| Compound | Space group | Method | Remark | Result |
|---|---|---|---|---|
| BaYZn3GaO7 | P63mc | r2SCAN | has imaginary modes | most imaginary phonon frequency -70 cm-1; highest phonon frequency 685 cm-1 |
| Ba2Ta6O15(TeO3)2 | C2/m | r2SCAN | has imaginary modes | most imaginary phonon frequency -43 cm-1; highest phonon frequency 991 cm-1; highest longitudinal phonon frequency at gamma 989 cm-1 |
| K3FeF6 | Fm-3m | r²SCAN+U | has imaginary modes | most imaginary phonon frequency -97 cm-1; highest phonon frequency 563 cm-1; highest longitudinal phonon frequency at gamma 563 cm-1 |
| CuNbF6 | Fm-3m | r2SCAN | has imaginary modes | most imaginary phonon frequency -55 cm-1; highest phonon frequency 666 cm-1; highest longitudinal phonon frequency at gamma 640 cm-1 |
| SrIr2As2 | I4/mmm | r2SCAN | has imaginary modes | most imaginary phonon frequency -15 cm-1; highest phonon frequency 265 cm-1 |
| Mn2TiS6 | P-3m1 | r²SCAN+rVV10 | has imaginary modes | most imaginary phonon frequency -33 cm-1 |
| copper metaphosphate | C2/c | r2SCAN | has imaginary modes | most imaginary phonon frequency -71 cm-1; highest phonon frequency 1337 cm-1; highest longitudinal phonon frequency at gamma 1335 cm-1 |
| SrCa2(PO4)2 | R-3m | r2SCAN | has imaginary modes | most imaginary phonon frequency -113 cm-1; highest phonon frequency 1149 cm-1; highest longitudinal phonon frequency at gamma 1149 cm-1 |
| MgAlO(AsO4) | C2/c | r2SCAN | has imaginary modes | most imaginary phonon frequency -51 cm-1; highest phonon frequency 959 cm-1; highest longitudinal phonon frequency at gamma 959 cm-1 |
| Mn2RhS6 | C2/m | r²SCAN+rVV10 | has imaginary modes | most imaginary phonon frequency -111 cm-1; highest phonon frequency 368 cm-1 |
| Li(NH3)BH4 | Pnma | r²SCAN+rVV10 | has imaginary modes | most imaginary phonon frequency -99 cm-1; highest phonon frequency 3552 cm-1 |
| Sr3Hf2VO9 | C2/m | r²SCAN+U | has imaginary modes | most imaginary phonon frequency -128 cm-1; highest phonon frequency 867 cm-1; highest longitudinal phonon frequency at gamma 862 cm-1 |